r2SCAN predicts that Ba4InSn3 (space group Pmm2) has an unscreened plasma frequency ωp from the r²SCAN functional of 1.76 eV, a r2SCAN resistivity of a square wire of width 8 nm at 300 K of 77.7 μΩ·cm, a Ziman resistivity ρe-ph at T = 77 K of 20.40 μΩ·cm, a temperature coefficient of resistivity (TCR) due to electron-phonon scattering at 300 K, calculated with r2SCAN of 0.34 % per K, a Drude relaxation time at 300 K (r2SCAN) of 17.2 fs and a ratio of the largest to the smallest principal resistivity calculated with r2SCAN of 44.47.